Computed values

When monoclinic CaKO4PbRb (space group #10) is calculated with optB88-vdW, the unit cell volume is 134.9 Å³, the number of atoms in the cell is 8 and the volume per atom is 16.86 Å³.

When CaMg8Ni4 (space group I4/mmm) is calculated with r2SCAN, the volume of the unit cell (26 atoms) is 456.0 Å³ and the volume per atom is 17.54 Å³.